{"formula": "3C-SiC", "sg": "F4̄3m", "case": "+2% (110) biaxial strain", "xc": "GW (G₀W₀@PBEsol)", "calculated E_gap [eV]": 2.05, "observed": "unstrained SiC (3C, F-43m): band gap 2.2 eV (298 K)"}
{"formula": "niobium zirconium titanium nitride NbZr₂TiN₄", "sg": "P4/mmm", "xc": "PET-OMat-S (machine-learned potential)", "lowest zone-center optical phonon frequency (negative if imaginary) [cm⁻¹]": 102.1}